First-principles data

According to PBEsol, SnTe [R3m] has a cell volume V (hexagonal axes) of 186.6 Å³ and a number of formula units Z of 3. According to PBE, zinc-blende scandium nitride has a cell volume V (Z = 4) of 116.8 Å³. According to r2SCAN, Ti₇Sn₃H₂ [Cmmm, No. 65] has a cell volume V (24 atoms) of 366.5 Å³. At the BEEF-vdW level, Rb₂ZnGeSe₄ [P4/nbm, No. 125] shows a cell volume V of 489.7 Å³ and a number of atoms in the cell of 16. According to BLYP, Mg₃ZnO₄ [Pm, No. 6] has a cell volume V of 101.4 Å³ and a number of atoms in the cell of 8. According to r2SCAN, ScIn₃Al₃N₇ [Cm, No. 8] has a cell volume V (28 atoms) of 363.9 Å³. At the r2SCAN level, RhAuSn₃ [R3m, No. 160] shows a cell volume V (hexagonal axes) of 339.8 Å³, a number of atoms in the cell of 15 and a volume per atom of 22.65 Å³. According to MACE-MPA-0 (machine-learned potential), ZrRuN₂ [P6̄m2, No. 187] has a cell volume V of 44.00 Å³ and a number of formula units Z of 1. At the r2SCAN level, V₆Ge₂C [C2/m, No. 12] shows a cell volume V (18 atoms) of 229.1 Å³ and a volume per atom of 12.73 Å³. According to r2SCAN+rVV10, NbCo₅ [Cmmm, No. 65] has a cell volume V of 139.1 Å³ and a number of atoms in the cell of 12. According to PBE, eta-Hf3N2 [R-3m] has a cell volume V (hexagonal axes, Z = 3) of 209.3 Å³. According to r2SCAN+SOC, YAl2N3 [P21/m] has a cell volume V of 129.5 Å³ and a number of formula units Z of 2. According to PBEsol, MoWSi₂C₄ [P3m1, No. 156] has a cell volume V of 91.03 Å³ and a number of formula units Z of 1. At the PBEsol level, Nb₂CSi [R3̄m, No. 166] shows a cell volume V (hexagonal axes, 12 atoms) of 166.7 Å³. At the PBE+D3(BJ) level, Al₂SbBi [P4mm, No. 99] shows a cell volume V (4 atoms) of 106.3 Å³. At the r2SCAN level, Nb4B [Pmmn] shows a cell volume V (Z = 8) of 614.4 Å³. At the PET-MAD-S 1.6 (machine-learned potential) level, Li₂CuP [Fm3̄m, No. 225] shows a cell volume V (16 atoms) of 194.5 Å³. At the rVV10 level, Sb₈Te₃S₉ [Pm, No. 6] shows a cell volume V (20 atoms) of 557.8 Å³ and a volume per atom of 27.89 Å³. At the AM05 level, Sn2Ge5C [Pm] shows a cell volume V (Z = 2) of 373.8 Å³. According to r2SCAN+rVV10, Bi₂SbTe₅ [R3m, No. 160] has a cell volume V (hexagonal axes) of 4103 Å³ and a number of formula units Z of 15. According to PBE, Ni₈Zn₂Ga₃Ge₃ [R3, No. 146] has a cell volume V (hexagonal axes) of 610.1 Å³ and a number of atoms in the cell of 48. At the r2SCAN level, EuSi(PO₄)₂ [P4̄, No. 81] shows a cell volume V (12 atoms) of 173.0 Å³ and a volume per atom of 14.42 Å³. At the HSE06+D3(BJ) level, LaSc₃I₄Br₄ [Cm, No. 8] shows a cell volume V (Z = 2) of 712.6 Å³. According to r2SCAN+rVV10, α-quartz silica has a cell volume V of 110.3 Å³, a number of atoms in the cell of 9 and a volume per atom of 12.26 Å³.